Simulation summary

| crystal | space group | theory | result |
|---|---|---|---|
| monoclinic V₂GeSi₃ | C2 | DFT (r2SCAN) | unit cell volume 156.0 Å³; number of formula units Z 2 |
| monoclinic Mg₁₀Al₃Sn | Cm | DFT (PBE) | unit cell volume (28 atoms) 616.5 Å³ |